Q: What does DFT (r2SCAN) give for Ti8Ni2CaNaN12 in C2/m, no. 12 (remark: the magnetic order is undecided)?
A: The largest atomic moment is 0.71 μB, the magnetisation is 0.07 T, the size of the spin polarisation at Fermi level is 47 % and the lead of parallel spins over the best other order is 0.0 meV per magnetic atom.

Task: estimate the DFT (r2SCAN) result for V3Cr2Sc3Co4O16 in P2, no. 3.
Answer: largest atomic moment 2.41 μB and lead of parallel spins over the best other order -83 meV per magnetic atom